Computed values

Crystal & Symmetry & Theory & Result \\
\hline
monoclinic Sc$_2$CuGa$_2$ & C2/m & PET-OMat-S (machine-learned potential) & volume of the unit cell (Z = 4) 363.7 Å³ \\
rhombohedral AgRhSe$_2$ & R$\bar{3}$m & r2SCAN meta-GGA & volume of the unit cell (hexagonal axes, Z = 3) 233.3 Å³ \\